Calculated properties

| Crystal | Symmetry | Functional | Result |
|---|---|---|---|
| LaNi₃ | R3̄m | PBEsol | total magnetic moment per formula unit 0.00 μB |
| IrNi₅ | P6̄2m | rVV10+SOC | net magnetic moment 3.30 μB/formula unit |